Simulation summary

orthorhombic Ti4Pt2Si3Ge (Amm2); HSE06; volume of the conventional unit cell 295.8 Å³; number of atoms in the cell 20